formula, space group, theory, result
AlGa3Sb4, P-43m, PET-OMat-S (machine-learned potential), unit cell volume 240.7 Å³; number of formula units Z 1
ErTaOs2, P4/mmm, r²SCAN, conventional cell volume 69.76 Å³; number of formula units Z 1
I1 K1, "Cmcm, orthorhombic", PET-MAD-S 1.6 (machine-learned potential), volume of the unit cell 332.4 Å³; number of formula units Z 4
Sr3Y2Si3, Pc, r²SCAN, unit cell volume 1959 Å³; number of formula units Z 8